{"formula": "cubic RuSrO3", "xc": "DFT-PBE", "remark": "doubtful", "cell volume (Z = 1) [Å³]": 62.75}
{"formula": "NbTa10MnCa8Tl4O39", "sg": "P1", "xc": "r2SCAN+U", "volume of the unit cell [Å³]": 894.0, "number of formula units Z": 1}
{"formula": "SnHfO4", "sg": "P-4m2", "xc": "SevenNet-0 (machine-learned potential)", "cell volume V (Z = 1) [Å³]": 69.99}
{"formula": "AlB5N6", "sg": "P3m1", "xc": "GFN1-xTB (tight binding)", "cell volume V (Z = 1) [Å³]": 81.14}